Within MACE-MPA-0 (machine-learned potential), CSi11 [Cm] is found to have a unit-cell volume (24 atoms) of 450.1 Å³.